Computed values

Q: What does r2SCAN give for CaScCu$_2$Si$_2$ (P-3m1, trigonal)?
A: The mean Bader charge (Ca) is 1.41 e, the mean Bader charge (Sc) is 1.55 e, the mean Bader charge (Cu) is -0.56 e and the mean Bader charge (Si) is -0.92 e.

Q: What does PBEsol give for HfNb$_2$TaC$_4$ (Pmmm, orthorhombic)?
A: The lowest optical phonon at the zone centre (negative if imaginary) is 124.2 cm⁻¹, the electron-phonon coupling constant λ is 0.707 and the electrons' mean free path at 300 K is 4.664 nm.

Q: What does r2SCAN give for MoCrB (Pnma)?
A: The absorption of a small sphere in water (400 to 700 nm) is 11 μm²/μm³ and the absorption of a small sphere in water (700 to 1350 nm) is 4.5 μm²/μm³.

Q: What does r2SCAN+U give for Ni$_2$CoMn$_3$(PO$_4$)$_6$ (P1, triclinic)?
A: The shear modulus is 48.7 GPa, the Young's modulus is 132 GPa, the Poisson ratio is 0.35, the density is 3.64 g/cm³, the hydrostatic bulk modulus is 150 GPa and the universal anisotropy index is 1.9.

Q: What does HSE06 give for PaNF (R-3m, rhombohedral)?
A: The calculated band gap is 0.65 eV.

Task: estimate the r2SCAN result for Ag2CuSb (P4/mmm).
Answer: volume 17.8 Å³/atom

Task: estimate the r2SCAN+rVV10 shifted to the HSE06 gap result for Fr2LiGdCl6 (Fm-3m).
Answer: onset of direct absorption at 10 per μm 7.33 eV, direct absorption at 589 nm 0.00 per μm and efficiency of an ideal solar cell 0.5 μm thick by direct absorption 0.0 %

Task: estimate the r2SCAN+rVV10 result for the interface between AgMg(110) and TaN-terminated Ta$_2$N(10−11).
Answer: work of separation 2.07 J/m², work of adhesion (at most twice the metal's surface energy) 2.07 J/m², contact angle 25.3 degrees and spacing 2.09 Å

Q: What does r2SCAN with HSE06 band edges give for antimony replacing tellurium (Sb$_{\mathrm{Te}}$) in double perovskite tricalcium tellurate (remark: further charges may be stable)?
A: The zero phonon line (electron capture at charge 0) is 4.07 eV, the relaxation energy (electron capture at charge 0) is 1.20 eV, the mean phonon energy (electron capture at charge 0) is 54 meV, the lower bound on the Huang Rhys factor (electron capture at charge 0) is 22.4, the classical barrier to nonradiative capture (electron capture at charge 0) is 1.71 eV and the emission peak if radiative (electron capture at charge 0) is 2.87 eV.

Task: estimate the r2SCAN+U result for BaNi2V2O8 (R-3).
Answer: shear modulus 45.3 GPa, Young's modulus 113 GPa, Poisson ratio 0.25, density 4.88 g/cm³, hydrostatic bulk modulus 64.6 GPa and universal anisotropy index 1.1

Task: estimate the HSE06+SOC result for holes in Rb2KYF6 (P21/c) (remark: The holes are so heavy that they may hop rather than move in bands, which the calculation assumes).
Answer: Seebeck coefficient at 900 K (doping 1e+18 per cm³) 956 μV/K, Seebeck coefficient at 900 K (doping 1e+19 per cm³) 758 μV/K, Seebeck coefficient at 900 K (doping 1e+20 per cm³) 559 μV/K and Seebeck coefficient at 900 K (doping 1e+21 per cm³) 362 μV/K

Q: What does r2SCAN give for SrAu$_3$In$_4$ (P4/mmm, tetragonal) (remark: metallic, and in good metals electrons carry most of the heat)?
A: The bulk over shear modulus is 3.10, the longitudinal sound speed is 3.21 km/s, the transverse sound speed is 1.53 km/s, the mean sound speed is 1.72 km/s, the Debye temperature is 176 K and the minimum lattice thermal conductivity is 0.41 W/(m K).